According to r2SCAN shifted to the HSE06 gap, marcasite-type FeSe2 (space group Pnnm) has a computed onset above band gap of 0.61 eV, an onset of direct absorption at 10 per μm of 2.24 eV, a direct absorption at 589 nm of 0.00 per μm and an efficiency of an ideal solar cell 0.5 μm thick by direct absorption of 12.4 %.
At the r²SCAN level, Mg8Zn2Sn (space group C2/m) shows a states at the Fermi level of 0.33 per eV per atom.
According to r²SCAN, LaCu$_{5}$P$_{3}$ (space group Cmcm) has a resistivity times mean free path along worst axis of 43.2 ×10⁻¹⁶ Ω m².
According to HSE, the $\mathrm{N_{O}}$–$\mathrm{N_{O}}$ center in β-Ga$_{2}$O$_{3}$ (space group C2/m) has a net spin moment (charge +3) of 1 μB, a net spin moment (charge +2) of 0 μB, a net spin moment (charge 0) of 0 μB and a net spin moment (charge -2) of 0 μB.
At the GGA-PBEsol level, $\mathrm{Pt_{Zn}}$ in kesterite-type Cu$_{2}$ZnSnS$_{4}$ (1/4 substitution) (remark: doubtful: the moment doesn't fit the electron count, so bands are partly filled on this k-mesh) shows a net spin moment of the cell of 0.667 μB and a largest spin moment on one atom of 0.166 μB.
At the r²SCAN level, NaYCdF$_{6}$ (space group P3) shows a field gradient Vzz (Na) of 1.51 ×10²¹ V/m², a field gradient's asymmetry (Na) of 0.00, a quadrupole coupling size (Na) of 3.80 MHz, a highest NQR line (Na) of 1.90 MHz, a field gradient Vzz (Y) of -1.85 ×10²¹ V/m² and a field gradient's asymmetry (Y) of 0.00.
At the r²SCAN level, Na$_{3}$NpTi$_{2}$S$_{6}$ (space group C2/m) shows a states at the Fermi level of 0.45 per eV per atom.
According to r²SCAN, the Ge_Ni–Ni_Ge double antisite in SrNiGe (space group Pnma) (charge: 0) has an energy to exchange two nearby atoms of 1.95 eV.
At the r2SCAN with HSE06 band edges level, F on O's site in YBiO3 (space group Pnma) (site 8d at 0.18 0.57 0.66, in the growth that favours it most) shows a formation energy with Fermi level at valence band top (charge +1) of -1.34 eV, a formation energy with Fermi level at valence band top (charge 0) of 1.48 eV and a formation energy with Fermi level at valence band top (charge -1) of 4.33 eV.
According to r²SCAN, K$_{2}$CuHgF$_{6}$ (space group I4/m) has a computed band gap of 1.2 eV.
At the r2SCAN+rVV10 level, C$_{15}$H$_{18}$NOP (space group P2$_{1}$) shows an energy above hull of 197 meV/atom, a cohesive energy of 4.77 eV/atom and a density of 1.29 g/cm³.
According to r2SCAN + spin-orbit coupling, hole-type charge carriers in KAsO$_{2}$ (space group Pbcm) (remark: The holes are so heavy that they may hop rather than move in bands, which the calculation assumes) has a highest power factor over relaxation time (300 K) of 15 ×10¹⁰ W/(m K² s), a highest power factor over relaxation time (600 K) of 18 ×10¹⁰ W/(m K² s) and a highest power factor over relaxation time (900 K) of 17 ×10¹⁰ W/(m K² s).
According to r²SCAN, Ca$_{2}$PdSi$_{2}$ (space group C2/m) has a resistivity times mean free path along worst axis of 51.4 ×10⁻¹⁶ Ω m².
At the r2SCAN+rVV10 level, TlAcS2 (space group R-3m) shows a bulk modulus of 43 GPa.
At the r²SCAN level, Zr$_{3}$Pd$_{2}$Al$_{7}$ (space group R$\bar{3}$m) shows a mean Bader charge (Zr) of 1.22 e, a mean Bader charge (Pd) of -2.57 e and a mean Bader charge (Al) of 0.21 e.
At the r²SCAN level, VNi$_{6}$Rh (space group Amm2) shows a magnetisation of 0.30 T and a spin polarisation at Fermi level of -71 %.
According to GGA-PBEsol, $\mathrm{C_{N}}$ in Ba$_{2}$NH (space group P$\bar{3}$m1) (1/9 substitution) has a substitution energy of 4.0 eV.
At the r²SCAN level, Mg$_{6}$In$_{5}$Sn (space group Immm) shows a bulk modulus of 47 GPa.
According to r2SCAN+D3(BJ), H$_{4}$MnO$_{2}$Cl$_{2}$ (space group C2/m) (remark: not the ground state) has a net moment of 0.6 μB per atom.
At the r2SCAN+rVV10 level, Sn16Te7O40 (space group P1) shows a net moment of 0.0 μB per atom.
According to r2SCANh, Cs3Bi2Cu3S6 (space group C2/m) has a computed band gap of 1.6 eV.
At the r2SCAN+U level, BaLa2Fe2O7 (space group I4/mmm) shows a net moment of 0.0 μB per atom.
According to HSE, La2RhIrGe2 (space group Pmc21) has a computed band gap of 0.0 eV.
According to r2SCAN+rVV10, MoTeS (space group R3m) has an exfoliation energy of 28.1 meV/Å², an exfoliation energy of 91 meV/atom, an exfoliation energy from a better stacking of 29.0 meV/Å² and a layer step in vacuum level of 1.51 eV.